First-principles data

With rVV10, we obtain for ordered Zr₀.₂₅Ti₀.₇₅S₂ (space group R3̄m) a volume per atom of 21.1 A^3/atom.